* La3HfSb5 [P63/mcm]: r²SCAN+rVV10 density 7.85 g/cm3, energy above the lowest-energy combination of other phases -37 meV per atom, atomisation energy per atom 4.92 eV per atom, total density of states (TDOS) at E_F 0.30 per eV per atom
* Li6AgAlSn [P3m1], no spin: DFT-r2SCAN density 3.26 g/cm3, atomisation energy per atom 2.43 eV per atom, total density of states (TDOS) at E_F 0.322 per eV per atom
* orthorhombic YAlGeO5 [Pbam]: DFT-r2SCAN density 5.27 g/cm3, energy above the lowest-energy combination of other phases -19 meV per atom, atomisation energy per atom 6.24 eV per atom
* rhombohedral Ba2BiOsO6 [R-3]: DFT-r2SCAN density 8.31 g/cm3, energy above the lowest-energy combination of other phases -10 meV per atom, atomisation energy per atom 5.20 eV per atom
* triclinic Ag2Te2S5 [P1], non-spin-polarized: DFT-PBE density 4.03 g/cm3, atomisation energy per atom 2.76 eV per atom
* YGa2 [P6/mmm]: r²SCAN+rVV10 density 6.14 g/cm3, energy above the lowest-energy combination of other phases -63 meV per atom, atomisation energy per atom 4.26 eV per atom, total density of states (TDOS) at E_F 0.36 per eV per atom
* MnWI5 [Cmme]: r²SCAN+U density 4.67 g/cm3
* monoclinic CaSb2 [P21/m]: r²SCAN+rVV10 density 5.47 g/cm3, energy above the lowest-energy combination of other phases -4 meV per atom, atomisation energy per atom 3.33 eV per atom, total density of states (TDOS) at E_F 0.20 per eV per atom
* monoclinic NaCuFe2Se4 [P21]: DFT-r2SCAN density 4.55 g/cm3, atomisation energy per atom 3.59 eV per atom
* LiAl2Se3I [Cm]: DFT-PBEsol density 3.85 g/cm3
* tetragonal K2GeO2F2 [I4/mmm]: DFT-r2SCAN density 3.92 g/cm3, energy above the lowest-energy combination of other phases 145 meV per atom, atomisation energy per atom 4.18 eV per atom
* Mg(OH)Cl [R3m]: rev-vdW-DF2 density 2.48 g/cm3, energy above the lowest-energy combination of other phases 20 meV per atom